Computed values

Within r2SCAN+rVV10, cubic CoAl (110)/cubic CaS (100), coincidence cell 2 (remark: this method failed a lab check: work of separation) is found to have a W_sep of 0.722 J m⁻². A neutral Ti-site vacancy (V_Ti) (site 1 of 3) in tetragonal Ti3Cu4In [P4/mmm] (32-atom supercell) was studied in r2SCAN, where its density of electronic states g(E) within roughly 0.4 eV on either side of the Fermi level equals 0.654 states/eV per atom, its spin polarization near the Fermi level equals 11.33 %, its net spin magnetization integrated over the cell equals 8.315 μ_B and its largest atomic spin magnetic moment equals 1.074 μ_B. tetragonal NbP (001)/HfO2 (100) [Pca2_1] was studied in r2SCAN+rVV10, where its closest atomic contact across the interface equals 2.03 Å. trigonal Be3Zn5S5Se3 [P3m1] was studied in r2SCAN, where its cell volume per atom equals 18.8 Å³/atom. Within PBEsol, monoclinic In5N2PAs2 [Cm] is found to have a wavenumber of the lowest-lying optical phonon at the Brillouin zone centre (negative if imaginary) of 40.66 cm-1. orthorhombic FeNi3B2 [Fmm2] was studied in r2SCAN, where its worst-axis ρ_0λ equals 12.4 ×10⁻¹⁶ Ω m² and its degree of spin polarization of the current equals 47 %. Cr substituting for Mg (Cr_Mg) in tetragonal AgMgAsO4 [I-4] was studied in r2SCAN with HSE06 band edges (remark: further charges may be stable), where its number of unpaired electrons (q = +2) equals 2, its number of unpaired electrons (q = +1) equals 3 and its number of unpaired electrons (q = 0) equals 4. Within PBEsol, monoclinic KVBr6 [C2/m] (remark: without LO-TO splitting) is found to have a highest optical phonon frequency at Γ of 240 cm-1. AgAlGeSeS3 [P1] was studied in r2SCAN+D3(BJ), where its effective mass of electrons equals 0.29 mₑ. Within PBEsol, orthorhombic Fe5CoGa2 [Pbam] is found to have a calculated band gap of 0.00 eV. Within r2SCAN+U+rVV10, tetragonal Pb2MnCl6 [P4_2/mnm] is found to have an effective mass of electrons of 1.60 mₑ. Within r2SCAN, rhombohedral LaMgAu4In2 [R-3m] is found to have a worst-axis ρ_0λ of 24.8 ×10⁻¹⁶ Ω m². Within r2SCAN, tetragonal Ni4RhPt4 [I4/mmm] is found to have a V_zz(Ni) of 1.18 ×10²¹ V/m², a magnitude of the Ni quadrupole coupling constant of 4.62 MHz, a maximum nickel nuclear quadrupole resonance (NQR) frequency of 2.58 MHz, a V_zz(Rh) of 6.65 ×10²¹ V/m² and a rhodium electric field gradient (EFG) asymmetry parameter of 0.00. Within r2SCAN+U, triclinic CsCuFeF6 [P1] is found to have a net spin moment of 0.00 μ_B/atom. MnCu2Al3 [P4/mmm] was studied in r2SCAN, where its Mn local moment equals 3.02 μ_B. trigonal BaCaAu2As2 [P-3m1] was studied in r2SCAN, where its bulk modulus B equals 64 GPa. Holes in Ba2MgUO6 [Fm-3m] was studied in HSE06 with spin–orbit coupling (remark: The holes are so heavy that they may hop rather than move in bands, which the calculation assumes), where its max. power factor/τ (T = 300 K) equals 27 ×10¹⁰ W/(m K² s), its max. power factor/τ (T = 600 K) equals 27 ×10¹⁰ W/(m K² s) and its max. power factor/τ (T = 900 K) equals 26 ×10¹⁰ W/(m K² s). Within r2SCAN shifted to the HSE06 gap, tetragonal BaMgPF [P4/nmm] is found to have a calculated energy difference ΔE (absorption onset minus band gap) of 0.68 eV, a threshold energy for direct absorption of 10 per micrometer of 3.82 eV, an absorption coefficient at 589 nm from direct transitions of 0.00 per μm and an ideal solar cell efficiency for a 0.5 μm thick absorber with direct absorption only of 3.3 %. orthorhombic CaPd5Au7 [Imm2] was studied in r2SCAN, where its calculated band gap equals 0.00 eV. A neutral N-site vacancy (V_N) (next to 3 Hf and 3 Zr) in hexagonal HfZrMoN3 [P-6m2] (48-atom supercell) was studied in HSE06, where its density of electronic states g(E) within roughly 0.4 eV on either side of the Fermi level equals 0.403 states/eV per atom. orthorhombic AgCrTiS4 [I2_12_12_1] was studied in HSE06, where its calculated smallest valence-to-conduction band separation at the same k-point equals 0.68 eV. Within r2SCAN+rVV10, monoclinic C22H28N2O2S2 [C2] is found to have an effective mass of electrons of 1.90 mₑ. orthorhombic Hf4CuSi3 [Pmm2] was studied in r2SCAN, where its elastic tensor component C44 equals 82.4 GPa, its elastic tensor component C55 equals 93.3 GPa and its elastic tensor component C66 equals 153 GPa. Within r2SCAN, LiCr3N4 [P63/mmc] is found to have a cell volume per atom of 8.0 Å³/atom.